Simulation summary

Calculations on Y5Pt2Au (I4/mcm) with r²SCAN yield a magnetization M of 0.1 μB/atom.